Simulation summary

r2SCAN+rVV10 run on GdHIBr (No. 186) finished: hole mass (in the ab plane) = 0.95 m_e, hole mass (along c) = 1.6 m_e
r²SCAN run on wurtzite-derived beta-CuGaO2 finished: hole mass (along c) = 11 m_e, hole mass (along b) = 12 m_e, hole mass (along a) = 34 m_e
r²SCAN run on Rb2Bi2O5 (No. 1) finished: hole mass (at 6° from [1−10]) = 6.3 m_e, hole mass (at 15° from [110]) = 12 m_e, hole mass (at 11° from the normal to the ab plane) = 30 m_e
r²SCAN run on Tl2MnTe3O12 (No. 166) finished: hole mass (in the ab plane) = 7.4 m_e, hole mass (along c) = 2.8 m_e
r2SCAN+rVV10 run on CsKSrI4 (No. 107) finished: hole mass (in the ab plane) = 3.5 m_e, hole mass (along c) = 2.0 m_e
r2SCAN+rVV10 run on TlBiBr4 (No. 15) finished: hole mass (at 10° from the normal to the ab plane) = 0.87 m_e, hole mass (at 10° from a) = 3.2 m_e, hole mass (along b) = 3.8 m_e
r²SCAN run on La2AgBiS5 (Pnma) finished: hole mass (along a) = 0.58 m_e, hole mass (along c) = 0.89 m_e, hole mass (along b) = 1.1 m_e
r²SCAN run on Li3Mg2TaO6 (No. 12) finished: hole mass (at 9° from the normal to the ab plane) = 1.1 m_e, hole mass (at 9° from a) = 3.0 m_e, hole mass (along b) = 4.0 m_e
r2SCAN+rVV10 run on CaPaTaS6 (P-31c) finished: hole mass (in the ab plane) = 4.4 m_e, hole mass (along c) = 1.1 m_e
r²SCAN run on BaCrSeO6 (No. 5) finished: hole mass (along b) = 5.8 m_e, hole mass (at 7° from [10−1]) = 9.2 m_e, hole mass (along [101]) = 14 m_e
r²SCAN run on Ba2PbIrO6 (C2/m) finished: hole mass (at 17° from c) = 0.27 m_e, hole mass (along b) = 0.49 m_e, hole mass (at 17° from the normal to the bc plane) = 0.75 m_e
r²SCAN run on RbGaBP2O8(OH) (No. 14) finished: hole mass (along c) = 2.2 m_e
r²SCAN run on Sr3Ti2O5F4 (No. 139) finished: hole mass (in the ab plane) = 0.97 m_e
r²SCAN run on CuF3 (No. 182) finished: hole mass (in the ab plane) = 3.0 m_e, hole mass (along c) = 3.1 m_e
r²SCAN run on Gd2GeO4(CO3) (P-1) finished: hole mass (at 19° from [111]) = 3.2 m_e, hole mass (at 16° from [1−10]) = 9.1 m_e, hole mass (at 10° from c) = 32 m_e
r2SCAN+rVV10 run on Cs4Y3ScSe8 (No. 166) finished: hole mass (in the ab plane) = 0.51 m_e, hole mass (along c) = 4.0 m_e
r²SCAN run on RbRh(SeO4)2 (No. 148) finished: hole mass (in the ab plane) = 17 m_e
r2SCAN+U run on Ca2CrRuO6 (No. 14) finished: hole mass (at 13° from c) = 3.8 m_e, hole mass (along b) = 4.2 m_e, hole mass (at 13° from the normal to the bc plane) = 5.2 m_e
r²SCAN run on TiRhSn (No. 8) finished: hole mass (along b) = 1.2 m_e, hole mass (at 7° from a) = 1.2 m_e, hole mass (at 7° from the normal to the ab plane) = 2.3 m_e
r2SCAN+rVV10 run on C3H6MnN4O4 (No. 29) finished: hole mass (along b) = 48 m_e
r2SCAN+rVV10 run on RbPbPS4 (No. 62) finished: hole mass (along b) = 2.0 m_e, hole mass (along c) = 5.9 m_e, hole mass (along a) = 20 m_e
r²SCAN run on K4Er(P3O9)2Cl·3H2O (No. 176) finished: hole mass (along c) = 1.4 m_e
r2SCAN+rVV10 run on Sr6SeS5 (No. 12) finished: hole mass (along b) = 0.91 m_e, hole mass (at 13° from the normal to the bc plane) = 0.93 m_e, hole mass (at 13° from c) = 0.94 m_e
r²SCAN run on Na5AgP2 (No. 194) finished: hole mass (in the ab plane) = 1.8 m_e, hole mass (along c) = 1.9 m_e